Task: estimate the r²SCAN+rVV10 result for BiSeI (space group Pnma).
Answer: unit cell volume (12 atoms) 396.2 Å³ and volume per atom 33.02 Å³

Task: estimate the r2SCAN result for Fr2AgAsCl6 (space group Fm-3m).
Answer: unit cell volume 1159 Å³, number of atoms in the cell 40 and volume per atom 28.99 Å³

Task: estimate the r2SCAN result for LiGaRh4O8 (space group F-43m).
Answer: cell volume (Z = 4) 608.2 Å³ and volume per atom 10.86 Å³

Task: estimate the MACE-MPA-0 (machine-learned potential) result for Ti2CoAl3 (space group P4mm).
Answer: unit-cell volume 88.85 Å³, number of atoms in the cell 6 and volume per atom 14.81 Å³